Calculated properties

According to DFT-PBEsol, Ca₂PtAu (space group Fm-3m) has a cell volume V (16 atoms) of 343.7 Å³.
At the DFT-HSE06 level, BiRhSn₁₁Ge₃O₃₂ (space group Fmm2) shows a volume of the conventional unit cell (192 atoms) of 2206 Å³ and a volume per atom of 11.49 Å³.
According to DFT-r2SCAN, PdFe₅B₂ (space group Immm) has a unit cell volume of 172.5 Å³ and a number of formula units Z of 2.
At the PET-OMat-S (machine-learned potential) level, Hg₂Cd₂S₃Se (space group P3m1) shows a cell volume V of 439.7 Å³ and a number of formula units Z of 2.